| Formula | Functional | E_RPA − E_RPA(other polymorph) [meV/atom] |
|---|---|---|
| α-lithium aluminium hydride | the RPA on two polymorphs (on r2SCAN's orbitals) | 11 |